compound, symmetry, system, theory, Seebeck coefficient at 900 K and a carrier concentration of 1e+18 cm⁻³ [uV/K], Seebeck coefficient at 900 K and a carrier concentration of 1e+19 cm⁻³ [uV/K], Seebeck coefficient at 900 K and a carrier concentration of 1e+20 cm⁻³ [uV/K], Seebeck coefficient at 900 K and a carrier concentration of 1e+21 cm⁻³ [uV/K]
SiNF, Pmn2₁, electrons, r2SCAN + SOC, -693, -495, -297, -110